We ran r2SCAN meta-GGA on Bi substituting for Sn in HfSnO4 (Cmmm) (1 in 8) and found that its net spin moment of the cell is 1 μB and its largest spin moment on one atom is 0.169 μB.